crystal & space group & case & functional & remark & result \\
\hline
h-BN & P6₃/mmc, no. 194 & H interstitial (Hᵢ) & HSE06 & shallow levels aren't counted & highest stable charge 1 e; lowest stable charge -1 e \\
2H-AlN & - & Sc-Ge pair (ScAl–GeAl) & HSE06 & shallow levels aren't counted & highest stable charge 1 e \\
monoclinic ZrO₂ & P2₁/c, no. 14 & Y-La pair (YZr–LaZr) & HSE06 & the host may rearrange around La_Zr–Y_Zr(+2); shallow levels aren't counted & highest stable charge 2 e \\
anatase (TiO₂) & - & Mg-Al pair (MgTi–AlTi) & HSE06 & the host may rearrange around Al_Ti–Mg_Ti(+1); a lower state of Al_Ti–Mg_Ti(+1) may be missing; shallow levels aren't counted & highest stable charge 1 e \\
beta-Si₃N₄ & P6₃/m, no. 176 & Ti-Ge pair (TiSi–GeSi) & HSE06 & shallow levels aren't counted & highest stable charge 0 e \\
cubic In₂O₃ & - & W-C pair (WIn–CO) & HSE06 & the host may rearrange around C_O–W_In(+8); C_O–W_In(+8) may not be converged; a level of C_O–W_In may be missing; shallow levels aren't counted & highest stable charge 8 e \\